Simulation summary

Formula & Symmetry & Method & Remark & Result \\
\hline
LuPt$_{2}$Al & P6$_{3}$/mmc, No. 194 & r2SCAN & - & magnetic moment 0.00 μB per formula unit \\
NbTaV$_{2}$Se$_{8}$ & P-1, No. 2 & r2SCAN & another spin order may be lower & total magnetic moment 4.02 μB per formula unit \\